Cu2CdIn2Se5 in Cm was studied in r2SCAN, where its shear modulus equals 21 GPa and its Young's modulus equals 56 GPa.

SnBi$_{3}$Ag$_{3}$Se$_{8}$ in R$\bar{3}$m was studied in r2SCAN + spin-orbit coupling (remark: The undoped crystal's own electrons and holes change the coefficient by 10 μV/K or more up to 10¹⁹ per cm³ at 300 K, up to 10²⁰ at 600 K and up to 10²⁰ at 900 K, and the second set's often at heavier doping and lower temperature too. Those values hang on the gap, and on giving electrons and holes the same relaxation time. r2SCAN usually makes a gap too narrow. HSE06 gives these bands a gap of 0.45 eV), where its undoped Seebeck coefficient (300 K) equals 124 μV/K, its undoped Seebeck coefficient (600 K) equals 99 μV/K and its undoped Seebeck coefficient (900 K) equals 96 μV/K.

Within r2SCAN, TaSn$_{2}$ScO$_{6}$ in Fm$\bar{3}$m is found to have a hole mass (harmonic mean over directions) of 0.412 m_e.

AlScY$_{2}$O$_{6}$ in R$\bar{3}$ was studied in LDA (remark: without LO-TO splitting), where its top optical phonon equals 740 cm-1.

Within PBEsol, SrCa3S4 in R-3m is found to have a mean electron mass of 0.40 m_e.

Within r2SCAN+rVV10, cadmium(II) telluride (temperature: 300) is found to have a lattice thermal conductivity in its best direction at 300 K by the Boltzmann equation in r2SCAN of 5.51 W/(m K), a mean lattice thermal conductivity with one isotope of each element at 300 K by the Boltzmann equation in r2SCAN of 5.65 W/(m K), a share of the heat-carrying phonons' scattering that is by four-phonon collisions at 300 K by the Boltzmann equation in r2SCAN of 35.7 %, a free path beyond which half of the heat is carried at 300 K by the Boltzmann equation in r2SCAN of 155.0 nm, a lattice thermal conductivity along a at 300 K by the Boltzmann equation in r2SCAN of 5.51 W/(m K) and a lattice thermal conductivity along b at 300 K by the Boltzmann equation in r2SCAN of 5.51 W/(m K). When it is measured, the thermal conductivity is 6.28 W/(m K) (lattice part).

SnPd$_{2}$Ti$_{2}$ in Cmcm was studied in r2SCAN, where its sizes of spin moments (with spin-orbit coupling, Ti) equals 0.82 μB and its net spin moment (with spin-orbit coupling) equals 2.08 μB per formula unit.

Within PBEsol, Ca2HfZrSb3P in Pm is found to have an energy of formation of -0.89 eV/atom.

ReLi$_{4}$NaO$_{6}$ in C2/m was studied in HSE06, where its calculated band gap equals 3.71 eV.

NiCr$_{3}$As$_{4}$ in P2/m was studied in r2SCAN, where its bulk modulus equals 106 GPa.

Within HSE06, CaLaFeO4 in I4mm is found to have a calculated least direct gap of 3.68 eV.

Within r2SCAN, In$_{2}$ZnCu in Amm2 is found to have an energy of formation of 0.03 eV/atom.

SnMgS$_{2}$ in Cmc2$_{1}$ was studied in HSE06+D3, where its volume equals 23.3 Å³/atom.

Within r2SCAN with HSE06's shift, amorphous germanium-selenium-sulfur (6 at.% Ge, 37 at.% Se and 57 at.% S) (remark: a learned potential made the glass; this method failed a lab check: Tauc gap, between like materials) is found to have a calculated Tauc gap of 1.993 eV.

Ti$_{6}$Ge$_{2}$Si in P$\bar{6}$2m was studied in r2SCAN, where its energy of formation equals -0.70 eV/atom.

Within r2SCAN, RhFeZrHf in F$\bar{4}$3m is found to have a states at Fermi level with spin-orbit coupling of 0.42 per eV per atom and a cohesive energy with spin-orbit coupling of 5.85 eV/atom.

SnSi$_{2}$ in I$\bar{4}$m2 (under an applied pressure of 6 GPa) was studied in HSE12, where its calculated band gap equals 0.88 eV.

HfGeSe$_{6}$ in C2/m was studied in r2SCAN+rVV10, where its calculated band gap equals 0.34 eV.

rhombohedral RbNdTe₂ (rubidium neodymium telluride) in R3̄m was studied in r2SCAN+rVV10, where its rms displacement at 298 K (Rb, c) equals 0.129 Å, its rms displacement at 298 K (Rb, perpendicular to c) equals 0.147 Å, its rms displacement at 298 K (Nd, c) equals 0.119 Å, its rms displacement at 298 K (Nd, perpendicular to c) equals 0.104 Å, its rms displacement at 298 K (Te, c) equals 0.111 Å and its rms displacement at 298 K (Te, perpendicular to c) equals 0.111 Å.

Within r2SCAN+SOC, Ga$_{2}$Pd$_{2}$Ba$_{3}$ in Immm (remark: doubtful: it includes the strain energy of another functional's geometry) is found to have an energy of formation of -0.57 eV/atom.

Within HSE06, the (010) surface plane of calcium metaplumbate in Pnma (outermost layer O, subsurface Pb, from the bulk band edges) is found to have a surface ionization energy of 6.70 eV.

CuBiTeO$_{6}$ in Pc was studied in HSE06, where its sizes of the largest moments within atomic spheres (Cu) equals 0.78 μB, its sizes of the largest moments within atomic spheres (O) equals 0.14 μB and its sizes of the largest moments within atomic spheres (Bi) equals 0.11 μB.

GaGeAsS in P3m1 was studied in r2SCAN and r2SCAN+rVV10, where its largest Pockels coefficient equals 1.77 pm/V, its largest n3r equals 38.8 pm/V and its largest n3r over the permittivity along the field equals 4.32 pm/V.

Sn$_{8}$CdZnCu$_{6}$La$_{4}$ in I$\bar{4}$2m was studied in r2SCAN, where its density equals 7.709 g/cm³, its mean distance to the nearest neighbour equals 2.765 Å, its lattice constant a equals 6.336 Å, its lattice constant c equals 22.15 Å, its mean distance from Zn to its 4 nearest neighbours equals 2.662 Å and its mean distance from Cd to its 4 nearest neighbours equals 2.781 Å.